Calculated properties

compound  symmetry  functional  result
ZnFe2Se4  I-4  DFT-HSE06  energy of formation -0.55 eV/atom
TlCu₂VS₄  #111  DFT-r2SCAN  density 3.89 g/cm³; energy above competing phases 19 meV/atom; cohesive energy 4.00 eV/atom